| compound | space group | system | theory | remark | result | measured |
|---|---|---|---|---|---|---|
| ordered Ga<sub>0.5</sub>Al<sub>0.5</sub>As | P3m1 | +0.5% (0001) biaxial strain | DFT (PBEsol) | doubtful: two programs disagree under PBEsol | c-axis κ<sub>lat</sub> at 300 K 30.02 W m-1 K-1 | unstrained Ga0.5Al0.5As (alloy, F-43m): thermal conductivity 11 W/(m K) (alloy) |
| NiZnGe | I4/mmm | - | DFT (r2SCAN) | - | heat of formation -0.18 eV atom⁻¹ | - |
| Li3Mg13 | Amm2 | - | DFT (r2SCAN) | - | heat of formation -0.02 eV atom⁻¹ | - |
| GdY<sub>7</sub>O<sub>12</sub> | I2<sub>1</sub>2<sub>1</sub>2<sub>1</sub> | at a temperature of 600 K | DFT (r2SCAN) | - | frequency below which phonons contribute 50% of κ<sub>L</sub> in 100 nm grains 68 1/cm; frequency below which phonons contribute 90% of κ<sub>L</sub> in 100 nm grains 165 1/cm | - |
| Ni<sub>8</sub>Rh<sub>6</sub>Zn | P-1 | - | DFT (r2SCAN) | - | zz component of the Zn electric-field-gradient tensor in its principal axis system 2.08 ×10²¹ V/m²; EFG asymmetry parameter η at the Zn site 0.33; abs(C<sub>Q</sub>) for Zn 6.14 MHz; position of the highest-frequency peak in the zinc NQR spectrum 1.81 MHz | - |
| ordered Ga<sub>0.5</sub>Al<sub>0.5</sub>P | Pmm2 | - | DFT (r2SCAN) | - | length of lattice vector a 3.867 Å; b 11.60 Å; lattice parameter c 5.461 Å; volumetric mass density 3.227 g/cm3; nearest-neighbor distance averaged over all atoms 2.365 Å | - |
| Ta<sub>4</sub>NbV | C2/m | - | DFT (r2SCAN) | - | abs(C<sub>Q</sub>) for V 1.14 MHz; position of the highest-frequency peak in the vanadium NQR spectrum 0.233 MHz | - |
| SrSiS3 | C2/m | - | DFT (r2SCAN) | - | hole eff. mass (29° from [101]) 1.2 m_0; hole effective mass along [010] 1.5 m_0; hole eff. mass (15° from [10−1]) 1.8 m_0 | - |
| C<sub>10</sub>H<sub>7</sub>F<sub>2</sub>MnO<sub>2</sub> | P-1 | - | r2SCAN+rVV10 | - | modulus of rigidity (G) 6.5 GPa; modulus of elasticity 16.8 GPa; lateral contraction ratio ν 0.29; volumetric mass density 1.87 g/cm3; bulk modulus −V(∂P/∂V) 13.2 GPa; universal anisotropy index A^U 0.88 | - |
| TlTbCdCl<sub>6</sub> | P-31c | - | r2SCAN+rVV10 | 4f levels left out | theoretical band gap 3.99 eV | - |
| AgAl<sub>5</sub> | P4/mmm | - | DFT (r2SCAN) | - | ω<sub>p</sub> 9.46 eV; RMS Fermi velocity 12.6 ×10⁵ m/s; bulk resistivity × electron mean free path 7.26 ×10⁻¹⁶ Ω m²; min. plasma freq. 7.43 eV; plasma frequency along the direction where it is highest 10.32 eV; ρλ along the most favorable axis 6.24 ×10⁻¹⁶ Ω m² | - |
| Y<sub>2</sub>Co<sub>12</sub>P<sub>7</sub> | P-6 | - | r2SCAN+rVV10 | doubtful: the cells may differ in a second way, such as a distortion that only some of them made, so their differences needn't come from the stated change | density of electronic states g(E) within roughly 0.4 eV on either side of the Fermi level 0.425 states/eV per atom; degree of spin polarisation around E<sub>F</sub> 12.28 %; maximum atom-resolved spin moment 1.447 Bohr magnetons | - |